Na1 Te6 Zr3 [#164] by r2SCAN meta-GGA → shear modulus 18 GPa, Young's modulus 44 GPa
Ga1 Y1 Zn2 [#38] by r2SCAN meta-GGA → states at the Fermi level 0.31 per eV per atom
Ag2 Be1 Ge1 Se4 [#121] by PET-OMat-S (machine-learned potential) → shear modulus (Hill average) 23.24 GPa, Young's modulus (Hill average) 60.83 GPa, elastic constant C11 66.53 GPa, elastic constant C12 42.92 GPa, elastic constant C13 42.43 GPa, elastic constant C33 93.15 GPa
Cu1 Ni1 S2 [#36] by r2SCAN meta-GGA → elastic constant (C11) 157 GPa, elastic constant (C12) 49.9 GPa, elastic constant (C13) 41.9 GPa, elastic constant (C22) 158 GPa, elastic constant (C23) 83.2 GPa, elastic constant (C33) 136 GPa